Formula & Space group & Theory & Unit-cell volume [Å³] & Number of formula units Z \\
\hline
In3AlBi4 & P-4m2 & r²SCAN+D4+SOC & 294.5 & 1 \\